Computed values

orthorhombic Ba4 Cu3 Ga1 (Pmm2, orthorhombic) by DFT (r2SCAN) → unscreened Drude plasma energy 2.58 eV, minimum Drude plasma frequency over polarization directions 1.81 eV, first (lowest) plasmon energy 8.30 eV, −ε′/ε″ (633 nm) 0.30, solar absorptance αs (opaque) 46 %, light transmittance τv of a 10 nm layer 38 %
monoclinic Au4 Y3 Zn7 (C2/m, monoclinic) by DFT (r2SCAN) → unscreened Drude plasma energy 3.86 eV, minimum Drude plasma frequency over polarization directions 3.10 eV, first (lowest) plasmon energy 12.68 eV, −ε′/ε″ (633 nm) 0.64, solar absorptance αs (opaque) 33 %, light transmittance τv of a 10 nm layer 29 %
rhombohedral Ca1 Co2 Ga1 (R-3m, rhombohedral) by DFT (r2SCAN) → unscreened Drude plasma energy 4.74 eV, minimum Drude plasma frequency over polarization directions 1.00 eV, first (lowest) plasmon energy 12.72 eV, −ε′/ε″ (633 nm) 0.20, solar absorptance αs (opaque) 45 %, light transmittance τv of a 10 nm layer 35 %
tetragonal Np1 Ru2 Si2 (I4/mmm, tetragonal) by DFT (r2SCAN) → unscreened Drude plasma energy 3.62 eV, first (lowest) plasmon energy 17.18 eV, solar absorptance αs (opaque) 47 %, light transmittance τv of a 10 nm layer 26 %, average interband ε₂ between 800 and 2500 nm 28
SnNb3O6 (P63/mcm) by DFT (r2SCAN) → unscreened Drude plasma energy 2.07 eV, minimum Drude plasma frequency over polarization directions 0.19 eV, first (lowest) plasmon energy 0.86 eV, optical transparency window width ΔE above the plasmon 1.06 eV, solar absorptance αs (opaque) 74 %, light transmittance τv of a 10 nm layer 66 %
tetragonal Ag1 Si2 Sr1 Zn1 (I-4m2, tetragonal) by DFT (r2SCAN) → unscreened Drude plasma energy 4.75 eV, minimum Drude plasma frequency over polarization directions 4.38 eV, first (lowest) plasmon energy 13.79 eV, solar absorptance αs (opaque) 51 %, light transmittance τv of a 10 nm layer 31 %, energy width ΔE of the hyperbolic window 0.08 eV
monoclinic Al2 Au1 Pd6 (C2/m, monoclinic) by DFT (r2SCAN) → unscreened Drude plasma energy 5.28 eV, minimum Drude plasma frequency over polarization directions 4.38 eV, −ε′/ε″ (633 nm) 0.37, solar absorptance αs (opaque) 35 %, light transmittance τv of a 10 nm layer 25 %, energy width ΔE of the hyperbolic window 0.00 eV
orthorhombic Cd1 Ir1 La1 (Cmcm, orthorhombic) by DFT (r2SCAN) → unscreened Drude plasma energy 3.84 eV, minimum Drude plasma frequency over polarization directions 2.36 eV, first (lowest) plasmon energy 11.48 eV, solar absorptance αs (opaque) 42 %, light transmittance τv of a 10 nm layer 22 %, energy width ΔE of the hyperbolic window 0.00 eV
rhombohedral S2 Sb1 Ti1 (R-3m, rhombohedral) by DFT (r2SCAN) → unscreened Drude plasma energy 5.47 eV, minimum Drude plasma frequency over polarization directions 4.14 eV, first (lowest) plasmon energy 7.64 eV, −ε′/ε″ (633 nm) 0.49, solar absorptance αs (opaque) 39 %, light transmittance τv of a 10 nm layer 43 %
cubic Cr1 Mn1 V1 W1 (F-43m, cubic) by DFT (r2SCAN) → unscreened Drude plasma energy 4.87 eV, first (lowest) plasmon energy 11.23 eV, solar absorptance αs (opaque) 41 %, light transmittance τv of a 10 nm layer 11 %, average interband ε₂ between 800 and 2500 nm 29
rhombohedral Ba3 Pt8 Sn1 (R3m, rhombohedral) by DFT (r2SCAN) → unscreened Drude plasma energy 3.08 eV, minimum Drude plasma frequency over polarization directions 2.63 eV, first (lowest) plasmon energy 11.86 eV, solar absorptance αs (opaque) 47 %, light transmittance τv of a 10 nm layer 21 %, energy width ΔE of the hyperbolic window 0.00 eV
orthorhombic Al4 Co1 La1 (Cmcm, orthorhombic) by DFT (r2SCAN) → unscreened Drude plasma energy 3.97 eV, minimum Drude plasma frequency over polarization directions 2.39 eV, first (lowest) plasmon energy 14.73 eV, solar absorptance αs (opaque) 40 %, light transmittance τv of a 10 nm layer 20 %, energy width ΔE of the hyperbolic window 0.00 eV
tetragonal Cu1 In1 Pd2 (P4/mmm, tetragonal) by DFT (r2SCAN) → unscreened Drude plasma energy 5.11 eV, minimum Drude plasma frequency over polarization directions 4.46 eV, −ε′/ε″ (633 nm) 0.47, solar absorptance αs (opaque) 33 %, light transmittance τv of a 10 nm layer 28 %, energy width ΔE of the hyperbolic window 0.00 eV
orthorhombic B1 Sc4 Se3 (Cmmm, orthorhombic) by DFT (r2SCAN) → unscreened Drude plasma energy 3.32 eV, minimum Drude plasma frequency over polarization directions 2.97 eV, first (lowest) plasmon energy 18.14 eV, solar absorptance αs (opaque) 63 %, light transmittance τv of a 10 nm layer 50 %, energy width ΔE of the hyperbolic window 0.01 eV
monoclinic C1 P2 Se3 Y6 (C2/m, monoclinic) by DFT (r2SCAN) → unscreened Drude plasma energy 3.72 eV, minimum Drude plasma frequency over polarization directions 3.21 eV, first (lowest) plasmon energy 1.47 eV, optical transparency window width ΔE above the plasmon 0.00 eV, solar absorptance αs (opaque) 64 %, light transmittance τv of a 10 nm layer 63 %
cubic Mg3 Sb1 (Pm-3m, cubic) by DFT (r2SCAN) → unscreened Drude plasma energy 6.63 eV, first (lowest) plasmon energy 13.05 eV, −ε′/ε″ (633 nm) 1.0, solar absorptance αs (opaque) 31 %, light transmittance τv of a 10 nm layer 29 %, average interband ε₂ between 800 and 2500 nm 34